Calculated properties

Cu2HgZn2Si2Te8 (P-4), temperature: 600, bands: hse06, carriers: holes, doping: 19 by AMSET without the carriers' screening of phonons (r2SCAN's bands fitted to HSE06's, with spin-orbit coupling) → thermoelectric power from AMSET for 10¹⁹ holes/cm³ at 600 K 368 μV/K, maximum p-type power factor at 600 K from AMSET 13.7 μW/(cm K²), maximum p-type power factor along the best axis at 600 K from AMSET 16.8 μW/(cm K²), ratio of the maximum p-type power factor along the best axis to the worst-axis power factor at the same carrier concentration (AMSET, 600 K) 2.3, maximum p-type thermoelectric figure of merit at 600 K (assumed κL) 0.59